[EAM (force field)] hcp Al: cell volume (2 atoms) = 34.11 Å³